Computed values

SrMgAsBr (space group R-3m, rhombohedral) / r2SCAN+rVV10 / energy above the ground-state hull: 28 meV atom⁻¹ / E_coh: 3.68 eV/atom / ρ_calc: 3.84 g/cc
Ba3CaNp2O9 (space group C2/m, monoclinic) / r²SCAN / energy above the ground-state hull: 45 meV atom⁻¹ / E_coh: 6.14 eV/atom / ρ_calc: 7.14 g/cc / formation enthalpy with spin-orbit coupling: -3.329 eV/atom
Rb3Pm2DyO6 (space group C2/m, monoclinic) / r²SCAN (remark: 4f levels left out) / energy above the ground-state hull: 3 meV atom⁻¹ / ρ_calc: 6.18 g/cc
RbBeScSe3 (space group P2_1/m, monoclinic) / r2SCAN+rVV10 / energy above the ground-state hull: 22 meV atom⁻¹ / E_coh: 4.39 eV/atom / ρ_calc: 4.05 g/cc
Na4Pu3MoN8 (space group Cm) / r²SCAN / energy above the ground-state hull: 55 meV atom⁻¹ / E_coh: 4.47 eV/atom / ρ_calc: 7.66 g/cc / formation enthalpy with spin-orbit coupling: -0.892 eV/atom
HCl (space group Cmc21) / r2SCAN+rVV10 / energy above the ground-state hull: 0.0 meV atom⁻¹ / E_coh: 2.46 eV/atom / ρ_calc: 1.68 g/cc [experiment: density 1.56 g/cm³ (solid, corrected to 0 K)]
CsHgScTe3 (space group Cmcm) / r2SCAN+rVV10 / energy above the ground-state hull: 4 meV atom⁻¹ / E_coh: 3.26 eV/atom / ρ_calc: 6.06 g/cc / formation enthalpy with spin-orbit coupling: -1.060 eV/atom
Sr2SnO2S2 (space group C2/m, monoclinic) / r²SCAN / energy above the ground-state hull: 65 meV atom⁻¹ / E_coh: 4.78 eV/atom / ρ_calc: 4.64 g/cc / formation enthalpy with spin-orbit coupling: -2.141 eV/atom
Zn2CoTeO6 (space group C2/c, monoclinic) / r2SCAN+U / energy above the ground-state hull: 0.0 meV atom⁻¹ / ρ_calc: 5.97 g/cc / formation enthalpy with spin-orbit coupling: -1.484 eV/atom
K4CrS4 (space group P4_2/nmc, tetragonal) / r2SCAN+rVV10 / energy above the ground-state hull: 0.0 meV atom⁻¹ / E_coh: 3.45 eV/atom / ρ_calc: 2.20 g/cc
CrN (space group Cmcm, orthorhombic) / r²SCAN / energy above the ground-state hull: 22 meV atom⁻¹ / E_coh: 4.98 eV/atom / ρ_calc: 6.20 g/cc [experiment: CrN (NaCl type, Fm-3m): cohesive energy 5.14 eV per atom, density 6.1 g/cm³ (X-ray density, X-ray powder diffraction)]
LiTi2Cl6 (space group C2/m, monoclinic) / r2SCAN+U+rVV10 / energy above the ground-state hull: 0.0 meV atom⁻¹ / ρ_calc: 2.68 g/cc
RaNpS3 (space group Pnma, orthorhombic) / r2SCAN+rVV10 / energy above the ground-state hull: 0.0 meV atom⁻¹ / E_coh: 5.29 eV/atom / ρ_calc: 6.52 g/cc / formation enthalpy with spin-orbit coupling: -2.120 eV/atom
Sr(HF2)2 (space group Fddd, orthorhombic) / r²SCAN / energy above the ground-state hull: 0.0 meV atom⁻¹ / E_coh: 4.23 eV/atom / ρ_calc: 3.19 g/cc
C4H12O6P2 (space group P-1) / r2SCAN+rVV10 / energy above the ground-state hull: 18 meV atom⁻¹ / E_coh: 4.38 eV/atom / ρ_calc: 1.69 g/cc
Zn(OH)F (space group Pnma) / r²SCAN / energy above the ground-state hull: 25 meV atom⁻¹ / E_coh: 3.67 eV/atom / ρ_calc: 4.51 g/cc
Ba2Cu2CrF12 (space group P-1, triclinic) / r2SCAN+U / energy above the ground-state hull: 0.0 meV atom⁻¹ / ρ_calc: 5.06 g/cc
CsLi2ScI6 (space group R-3) / r2SCAN+rVV10 / energy above the ground-state hull: 41 meV atom⁻¹ / E_coh: 3.16 eV/atom / ρ_calc: 3.78 g/cc / formation enthalpy with spin-orbit coupling: -1.446 eV/atom
CuAl2Cr3S8 (space group R3m) / r²SCAN / energy above the ground-state hull: 0.0 meV atom⁻¹ / E_coh: 4.33 eV/atom / ρ_calc: 3.59 g/cc
Ac3MoN5 (space group I4/mcm, tetragonal) / r²SCAN / energy above the ground-state hull: 0.0 meV atom⁻¹ / E_coh: 5.79 eV/atom / ρ_calc: 9.08 g/cc / formation enthalpy with spin-orbit coupling: -1.324 eV/atom
Cs2PuBr5Cl (space group I4mm, tetragonal) / r2SCAN+rVV10 / energy above the ground-state hull: 18 meV atom⁻¹ / E_coh: 3.52 eV/atom / ρ_calc: 4.87 g/cc
CaMnCmTiO6 (space group Pc, monoclinic) / r2SCAN+U / energy above the ground-state hull: 26 meV atom⁻¹ / ρ_calc: 7.00 g/cc / net magnetic moment: 3 μB per formula unit / formation enthalpy with spin-orbit coupling: -3.138 eV/atom
stillwellite-type BaBAsO5 / r²SCAN / energy above the ground-state hull: 0.0 meV atom⁻¹ / E_coh: 5.56 eV/atom / ρ_calc: 4.57 g/cc
Na5VO4F2 (space group Amm2, orthorhombic) / r²SCAN / energy above the ground-state hull: 25 meV atom⁻¹ / E_coh: 4.45 eV/atom / ρ_calc: 2.73 g/cc
CsNa2Cd2F7 (space group I4/mmm, tetragonal) / r²SCAN / energy above the ground-state hull: 21 meV atom⁻¹ / E_coh: 3.65 eV/atom / ρ_calc: 4.71 g/cc
CuAmF6 (space group Fm-3m, cubic) / r²SCAN / energy above the ground-state hull: 17 meV atom⁻¹ / E_coh: 4.30 eV/atom / ρ_calc: 4.93 g/cc / formation enthalpy with spin-orbit coupling: -2.913 eV/atom
BaCaCrF7 (space group P2/c) / r2SCAN+U / energy above the ground-state hull: 2 meV atom⁻¹ / ρ_calc: 4.31 g/cc
InSb3(PO4)6 (space group Pc, monoclinic) / r²SCAN / energy above the ground-state hull: 0.0 meV atom⁻¹ / E_coh: 4.98 eV/atom / ρ_calc: 4.04 g/cc / formation enthalpy with spin-orbit coupling: -2.076 eV/atom
NaZr2VF11 (space group C2/m) / r2SCAN+U / energy above the ground-state hull: 0.0 meV atom⁻¹ / ρ_calc: 3.55 g/cc
K2SrPuO4 (space group P2/m, monoclinic) / r2SCAN+U / energy above the ground-state hull: 0.0 meV atom⁻¹ / ρ_calc: 5.64 g/cc
FrGaSe2 (space group C2/c, monoclinic) / r2SCAN+rVV10 / energy above the ground-state hull: 0.0 meV atom⁻¹ / ρ_calc: 5.44 g/cc / formation enthalpy with spin-orbit coupling: -1.131 eV/atom
Ba2CoWO6 (space group Fm-3m, cubic) / r2SCAN+U / energy above the ground-state hull: 0.0 meV atom⁻¹ / ρ_calc: 7.59 g/cc